DFT results

Q: What does r²SCAN+rVV10 give for V₂MoS₆ (C2/m, #12)?
A: The avg. Bader charge (V) is 1.56 e, the avg. Bader charge (Mo) is 1.31 e and the avg. Bader charge (S) is -0.74 e.

Task: estimate the DFT-HSE06 result for ZrSi₅N₈ (F-43m, #216).
Answer: D_calc 4.482 g/cm³, average nearest-neighbor distance ⟨dNN⟩ 1.851 Å, a 7.986 Å, average distance d_avg from Si to the 4 nearest atoms 1.867 Å and average distance d_avg from Zr to the 4 nearest atoms 1.970 Å

Task: estimate the r²SCAN with spin–orbit coupling result for electrons in the conduction band of ZnBeSe₂ (P-4m2, #115).
Answer: thermoelectric power (TEP) at 300 K with doping of 1e+18 per cubic centimetre -346 μV/K, thermoelectric power (TEP) at 300 K with doping of 1e+19 per cubic centimetre -180 μV/K, thermoelectric power (TEP) at 300 K with doping of 1e+20 per cubic centimetre -100 μV/K and thermoelectric power (TEP) at 300 K with doping of 1e+21 per cubic centimetre -44 μV/K

Q: What does DD-RSH-CAM give for a Se vacancy in ordered Hg₀.₅Zn₀.₅Se (Pna2₁, #33) (Wyckoff position 4a (0.1, 0.14, 0.61)) (remark: further charges may be stable)?
A: The trap level Et − Ev (2+/0) is 0.94 eV and the trap depth Ec − Et (2+/0) is 0.52 eV.

Q: What does r²SCAN+rVV10 give for C₂₀H₂₀AgF₆N₄P (I-4, #82)?
A: The distance to the convex hull is 207 meV/atom, the cohesive energy of the solid is 4.87 eV per atom and the D_calc is 1.80 g/cm³.

Q: What does DFT-r2SCAN give for KIn₂GaI₄ (P2/m, #10)?
A: The formation energy per atom is -0.86 eV per atom.

Q: What does DFT-r2SCAN give for Zn₂Ge₃O₈ (100) (C2/m, #12) (terminated by Zn over 4 O, from the bulk band edges)?
A: The surface EA is 3.65 eV.

Q: What does r²SCAN+rVV10 give for La₂HgSb₄ (112) (P-4m2, #115)?
A: The VBM depth below vacuum is 4.37 eV.

Q: What does DFT-r2SCAN give for Y₄AgS₂ (Cmcm, #63)?
A: The avg. Bader charge (Y) is 1.52 e, the avg. Bader charge (Ag) is -2.37 e and the avg. Bader charge (S) is -1.77 e.

Q: What does DFT-PBEsol give for YFeIn (C2/m, #12) (at a pressure of 8 GPa)?
A: The a is 12.56 Å, the b is 3.728 Å, the unit cell dimension c is 4.952 Å, the D_calc is 7.640 g/cm³, the average nearest-neighbor distance ⟨dNN⟩ is 2.471 Å and the minimum first-shell coordination distance d_min of In is 2.642 Å.

Task: estimate the DFT-r2SCAN result for Y₃RhPt₂InGe₂ (Amm2, #38).
Answer: K0 119 GPa

Task: estimate the derived from the RPA on the spins' coupling (on r²SCAN+U's orbitals) result for zinc-blende manganese telluride.
Answer: RPA stabilisation of the most favourable antiparallel state with respect to the ferromagnet 57 meV per magnetic atom